First-principles data

crystal, space group, measured, functional, result
SrPd2GaGe, I4mm, -, r2SCAN meta-GGA, volumetric mass density 7.33 g/cm³; cohesive energy Ec 4.09 eV per atom; DOS at the Fermi level 0.47 per eV per atom
CaBi2SnI4, P-3m1, -, r²SCAN+rVV10, net magnetization 0.00 Bohr magnetons per atom
Re3Se4Cl, P-1, "optical gap = 1.48 eV (indirect, exfoliated multilayer flakes)", r²SCAN+rVV10, computed energy gap 1.29 eV
WNi4Be, C2/m, -, r2SCAN meta-GGA, volumetric mass density 10.79 g/cm³; E_hull (compound itself excluded from the hull) 138 meV atom⁻¹; cohesive energy Ec 5.12 eV per atom; DOS at the Fermi level 0.47 per eV per atom